Simulation summary

HSE06 run on MgAg2Cu (I4/mmm), +2.4% biaxial strain in the (110) plane, other dimensions held finished: calculated band-gap energy = 0.00 eV
r²SCAN shifted to the HSE06 gap run on Li2In2GeS6 (Cc) finished: long-wavelength refractive index = 2.22, optical permittivity ε_opt = 4.91, refractive index at 589 nm = 2.31, zero-frequency electronic birefringence Δn(0) = 0.042, double refraction for 589 nm light = 0.051, Abbe value = 17